Simulation summary

At the mBEEF level, BeNa2S2 (Ibam, No. 72) shows a cell volume of 361.4 Å³ and a number of formula units Z of 4.